crystal & space group & method & remark & result \\
\hline
MoCr3 & Cmmm & GGA-PBEsol & - & cell volume 98.39 Å³; number of atoms in the cell 8 \\
Hf7Si & Fmmm & r²SCAN & - & unit cell volume (192 atoms) 4030 Å³ \\
La2AgPt5Al4 & Cmmm & GGA-PBEsol & - & volume of the conventional unit cell (24 atoms) 435.2 Å³ \\
CoCuSi2 & Pmc21 & MACE-MPA-0 (machine-learned potential) & doubtful: it relaxed to a cell whose proportions differ from the given one's by over 8% & volume of the conventional unit cell (Z = 2) 98.42 Å³ \\
PrBr3 & Cmcm & r2SCAN+D3(BJ) & - & unit cell volume 479.1 Å³; number of atoms in the cell 16; volume per atom 29.94 Å³ \\
SrCdAgSn₂ & I4̄m2, no. 119 & r²SCAN & - & cell volume (Z = 2) 267.8 Å³ \\
Mo₇Cu & P4/mmm, no. 123 & GGA-PBEsol & - & unit cell volume (Z = 1) 119.7 Å³; volume per atom 14.96 Å³ \\
ZnNbPt₂ & P4/mmm, no. 123 & PET-OMAD-S (machine-learned potential) & - & unit cell volume (Z = 1) 59.73 Å³; volume per atom 14.93 Å³ \\
V₄MoMn & P4/mmm, no. 123 & r2SCAN+rVV10 & - & volume of the conventional unit cell 79.38 Å³; number of formula units Z 1 \\
HgCd₂S₃ & Cc, no. 9 & HSEsol & - & volume of the conventional unit cell 594.0 Å³; number of formula units Z 4 \\
chalcopyrite beryllium silicon nitride & - & GGA-PBEsol & - & unit cell volume 133.4 Å³; number of formula units Z 4 \\
Tl2SbI5 & C2/m & r2SCAN+rVV10 & - & cell volume V (16 atoms) 692.0 Å³; volume per atom 43.25 Å³ \\
Ti6CoS2 & P-62m & r²SCAN & - & unit-cell volume (Z = 1) 129.2 Å³; volume per atom 14.36 Å³ \\
Ni₃In₂Sb & P6/mmm, no. 191 & GGA-PBEsol & - & cell volume V 100.5 Å³; number of atoms in the cell 6; volume per atom 16.76 Å³ \\
hcp strontium & - & AM05 & - & unit cell volume (2 atoms) 107.7 Å³ \\
SrSn₂P₂ & R3̄m, no. 166 & HSE & - & conventional cell volume (hexagonal axes) 391.1 Å³; number of atoms in the cell 15; volume per atom 26.07 Å³ \\
CaCuP & P6₃/mmc, no. 194 & r²SCAN & - & unit cell volume 109.6 Å³; number of formula units Z 2 \\
CaMn2Sb2 & I41md & HSE & - & unit-cell volume 544.2 Å³; number of formula units Z 4 \\
CoAu₇ & I4/mmm, no. 139 & GGA-PBEsol & - & conventional cell volume 262.4 Å³; number of formula units Z 2 \\
RhAuIn₄ & P4/mmm, no. 123 & GGA-PBEsol & - & unit cell volume 131.4 Å³; number of atoms in the cell 6; volume per atom 21.90 Å³ \\
NbCr₄Mo₂ & R3̄m, no. 166 & SG4 & - & cell volume (hexagonal axes, Z = 3) 280.3 Å³ \\
alpha-cristobalite silicon(IV) oxide & P4₁2₁2, no. 92 & WC & - & cell volume 156.4 Å³; number of formula units Z 4; volume per atom 13.04 Å³ \\
Zr₂AgIn & Cmmm, no. 65 & HSE & - & unit cell volume (Z = 2) 166.6 Å³ \\
InAg₇O₄ & C2/m, no. 12 & GGA-PBEsol & - & unit-cell volume 423.9 Å³; number of formula units Z 2 \\
RbFe2F6 & Imma & GGA-PBE & - & cell volume 586.8 Å³; number of atoms in the cell 36 \\
BaCuO2 & Cmmm & WC & - & volume of the unit cell (Z = 4) 240.0 Å³; volume per atom 15.00 Å³ \\
Ba₂ZrPbO₆ & P4/mmm, no. 123 & vdW-DF-cx & - & conventional cell volume (Z = 1) 153.9 Å³; volume per atom 15.39 Å³ \\
Na₄Au₂PBi & Amm2, no. 38 & DFT-LDA & - & unit cell volume 360.5 Å³; number of formula units Z 2; volume per atom 22.53 Å³ \\
dizirconium carbide (Zr₂C) & P3̄m1, no. 164 & OFR2 & - & volume of the unit cell (3 atoms) 51.39 Å³ \\
Zr₆GeBi₂ & P6̄, no. 174 & GGA-PBEsol & - & volume of the conventional unit cell (Z = 1) 199.0 Å³ \\
Ga₄NPAs₂ & P4̄m2, no. 115 & GGA-PBEsol & - & unit cell volume 149.9 Å³; number of formula units Z 1 \\
Sc6Fe16Ge7 & Fm-3m & GGA-PBE & - & cell volume V 1592 Å³; number of formula units Z 4 \\